Computed values

compound & space group & theory & result \\
\hline
Fe5Pt4Ni & #123 & PBEsol & cell volume 129.3 Å³; number of formula units Z 1 \\
InSbSe4 & C2/m & PET-OMAD-S (machine-learned potential) & conventional cell volume 289.4 Å³; number of atoms in the cell 12 \\
VFe2Sn & #40 & PBE & unit cell volume (Z = 4) 232.1 Å³ \\
NaCaGd3Bi2Te2O13 & #12 & r2SCAN & unit cell volume 1579 Å³; number of formula units Z 4; volume per atom 17.94 Å³ \\
Zr3NiCu2Al3 & #189 & r2SCAN & unit cell volume (9 atoms) 146.3 Å³ \\
cadmium metasilicate (CdSiO3) & #148 & MACE-MPA-0 (machine-learned potential) & unit-cell volume (hexagonal axes, 30 atoms) 321.8 Å³ \\
Zr2Ti3Al3 & F222 & MACE-MPA-0 (machine-learned potential) & volume of the conventional unit cell 580.8 Å³; number of formula units Z 4; volume per atom 18.15 Å³ \\
AlIrO3 & P63/mmc & r2SCAN & volume of the unit cell 99.50 Å³; number of formula units Z 2 \\
lithium chloride (LiCl) & #136 & HSE06 & unit-cell volume (8 atoms) 171.6 Å³ \\
MgInAl & #129 & r2SCAN+rVV10 & cell volume V 124.1 Å³; number of formula units Z 2; volume per atom 20.69 Å³ \\
ordered Sn0.5Ge2.5Pb2 & #160 & HSE06 & cell volume (hexagonal axes) 934.6 Å³; number of atoms in the cell 30 \\
Sr2F2ClBr & #99 & r2SCAN & conventional cell volume (6 atoms) 125.8 Å³ \\
ZrSBr & #59 & r2SCAN+rVV10 & unit cell volume 145.3 Å³; number of atoms in the cell 6 \\
Mn2Tl15S3 & #166 & r2SCAN+rVV10 & unit-cell volume (hexagonal axes, 60 atoms) 1593 Å³; volume per atom 26.55 Å³ \\
pyrochlore Y2Ti2O7 & Fd-3m & r2SCAN+rVV10 & volume of the conventional unit cell 1022 Å³; number of atoms in the cell 88 \\
Ta3V7Si6 & #8 & PBEsol & unit-cell volume (Z = 2) 434.9 Å³ \\